| crystal | space group | method | result |
|---|---|---|---|
| alpha-P₂Zn₃ | - | PBE+D3 | unit cell volume (40 atoms) 718.8 Å³ |
| AlGa₂N₃ | P3m1 | DFT-PBE | unit cell volume 68.47 Å³; number of formula units Z 1 |